| crystal | space group | case | theory | remark | result |
|---|---|---|---|---|---|
| TaIr₃O₈ | No. 148 | - | AM05 | - | electronic DOS in a window of about ±0.4 eV centered on the Fermi energy 0.407 states/eV per atom |
| Y2ScN3 | P-3m1 | interstitial Li | a hydrogen-like model (on r2SCAN's band mass) | a hydrogen-like estimate | position of the defect's donor level below E_CBM 0.00 eV; depth of the defect's deepest level from the nearer band edge 0.00 eV |